1. monoclinic Ti-Co compound TiCo₅ (#8): DFT-LDA magnetic moment per atom 0.76 μB per atom
2. trigonal Ni₁₅BeSi₂₄ (nickel beryllium silicide) (#156): r2SCAN meta-GGA magnetic moment per atom 0.00 μB per atom
3. cubic CsMnO₂ (cesium manganese oxide) (#227): DFT-LDA magnetic moment per atom 0.98 μB per atom
4. hexagonal Sc-Co compound Sc₃Co (#194), cell parameters taken from Sc₃Sn: r2SCAN+rVV10 magnetic moment per atom 0.24 μB per atom